Computed values

| Formula | Space group | Case | Method | Result |
|---|---|---|---|---|
| CuAu-ordered Ga2SbAs | P-4m2 | element: Sb | PBEsol, harmonic, at constant volume | PBEsol harmonic phonon heat capacity C_V at 298 K 94.4 J/(mol K) |
| Nb8Pt | I4/mmm, #139 | - | r2SCAN meta-GGA | hull distance 16 meV atom⁻¹; atomization energy per atom 6.56 eV atom⁻¹; N(E_F) 0.78 per eV per atom; γ_band 16.65 mJ/(mol K²); density 9.81 g/cc; formation enthalpy with spin-orbit coupling -0.209 eV atom⁻¹ |
| Sr2Mn(OH)6 | P21/c, #14 | - | r2SCAN+U | isochoric heat capacity C_V at T = 50 K 44 J/(mol K); isochoric heat capacity C_V at T = 100 K 112 J/(mol K); isochoric heat capacity C_V at T = 200 K 194 J/(mol K); isochoric heat capacity C_V at T = 298 K 238 J/(mol K); isochoric heat capacity C_V at T = 600 K 294 J/(mol K); isochoric heat capacity C_V at T = 1000 K 320 J/(mol K) |
| Sr2MgBiSb | Cmc21, #36 | - | r2SCAN+rVV10 | vibrational entropy at 50 K 38.0 J/(mol K); vibrational entropy at 100 K 94.0 J/(mol K); vibrational entropy at 200 K 169.0 J/(mol K); vibrational entropy at 298 K 216.0 J/(mol K); vibrational entropy at 600 K 302.0 J/(mol K); vibrational entropy at 1000 K 365.5 J/(mol K) |
| Ru2CoSn | F-43m, #216 | - | PBEsol+DMFT | coefficient of the T-linear term in the electronic heat capacity 112.00 mJ/(mol K²) |
| Mg4Pt2GaSi | P-6m2, #187 | - | r2SCAN meta-GGA | hull distance 0.0 meV atom⁻¹; atomization energy per atom 3.91 eV atom⁻¹; N(E_F) 0.15 per eV per atom; γ_band 2.80 mJ/(mol K²); density 7.03 g/cc; formation enthalpy with spin-orbit coupling -0.690 eV atom⁻¹ |
| ZrNi2Zn20 | Fd-3m, #227 | - | r2SCAN meta-GGA | hull distance 0.0 meV atom⁻¹; atomization energy per atom 2.13 eV atom⁻¹; N(E_F) 0.29 per eV per atom; γ_band 15.4 mJ/(mol K²); density 7.81 g/cc |
| MgSO4·5H2O | P-1 | - | r2SCAN+rVV10 | vibrational entropy at 50 K 19 J/(mol K); vibrational entropy at 100 K 69 J/(mol K); vibrational entropy at 200 K 174 J/(mol K); vibrational entropy at 298 K 269 J/(mol K); vibrational entropy at 600 K 489 J/(mol K); vibrational entropy at 1000 K 691 J/(mol K) |
| Cu10Sn3 with Ni on 4 of 20 Cu sites and Sb on 2 of 6 Sn sites | - | - | r2SCAN meta-GGA | relative formation volume -11.23 %; energy of formation ΔE_f -0.0192 eV/atom; energy relative to competing phases 0.0703 eV/atom |
| V2Al | I4/mmm, #139 | - | PET-OMAD-S (machine-learned potential) | lowest q = 0 optical phonon frequency ν_opt (minus sign if imaginary) 260.0 1/cm; mean linear thermal expansivity at room temperature 7.238 ppm/°C; Gruneisen gamma at room temperature 1.158; Cp (300 K) 67.74 J/(mol K); entropy (298.15 K) 75.42 J/(mol K) |
| Ru3Ni | P-6m2 | - | PBEsol+DMFT | coefficient of the T-linear term in the electronic heat capacity 10.604 mJ/(mol K²) |
| Nb2Mo4Al3C3 | C2/c, #15 | - | r2SCAN meta-GGA | hull distance 71 meV atom⁻¹; atomization energy per atom 6.08 eV atom⁻¹; N(E_F) 0.63 per eV per atom; γ_band 17.9 mJ/(mol K²); density 6.97 g/cc |
| Ag6AuZn | Amm2, #38 | - | r2SCAN meta-GGA | hull distance 27 meV atom⁻¹; atomization energy per atom 2.80 eV atom⁻¹; N(E_F) 0.28 per eV per atom; γ_band 5.28 mJ/(mol K²); density 11.16 g/cc; formation enthalpy with spin-orbit coupling -0.037 eV atom⁻¹ |
| Hf2TiCu4Si4 | Immm, #71 | - | r2SCAN meta-GGA | hull distance 23 meV atom⁻¹; atomization energy per atom 5.19 eV atom⁻¹; N(E_F) 0.44 per eV per atom; γ_band 11.3 mJ/(mol K²); density 8.18 g/cc; formation enthalpy with spin-orbit coupling -0.496 eV atom⁻¹ |
| Hf4Fe4Ge7 | I4/mmm, #139 | - | r2SCAN meta-GGA | hull distance 10 meV atom⁻¹; atomization energy per atom 5.19 eV atom⁻¹; N(E_F) 0.43 per eV per atom; γ_band 15.3 mJ/(mol K²); density 10.43 g/cc; formation enthalpy with spin-orbit coupling -0.436 eV atom⁻¹ |
| Ni3CuO | Pm-3m, #221 | - | r2SCAN meta-GGA | hull distance 313 meV atom⁻¹; atomization energy per atom 4.29 eV atom⁻¹; N(E_F) 0.52 per eV per atom; γ_band 6.15 mJ/(mol K²); density 8.09 g/cc |